Computed values

Formula  Space group  System  Functional  V/N [Å3/atom]
monoclinic TaZrHf2N4  P2/m, no. 10  -  r2SCAN  11.4
orthorhombic Si2CN4  Aea2, no. 41  uniaxially strained by +0.5% along [010]  r2SCAN  13.2